Compound & Space group & Functional & Result & measured \\
\hline
Ni5Pt6In & P2/m, monoclinic & r2SCAN & states at the Fermi level per eV per atom of its element (Ni 3d) 1.14; states at the Fermi level per eV per atom of its element (Pt 5d) 0.48; states at the Fermi level per eV per atom of its element (In 5s) 0.082; states at the Fermi level per eV per atom of its element (In 5p) 0.19 & - \\
AgCrSe2 (silver chromium diselenide) & R3m, rhombohedral & r2SCAN shifted to the HSE06 gap & calculated onset above band gap 0.77 eV; onset of direct absorption at 10 per μm 1.66 eV; direct absorption at 589 nm 29 per μm; efficiency of an ideal solar cell 0.5 μm thick by direct absorption 10.9 % & - \\
AlAs (aluminum arsenide) & P4_2/mnm, tetragonal & r2SCAN & energy above hull 73 meV/atom; cohesive energy 3.78 eV/atom; density 3.53 g/cm³ & AlAs (F-43m): density 3.73 g/cm³ (300 K); AlAs (zincblende, F-43m): cohesive energy 179 kcal/mol \\
Ba2Pd2As & C2/m, monoclinic & r2SCAN+rVV10 & states at the Fermi level 0.44 per eV per atom & - \\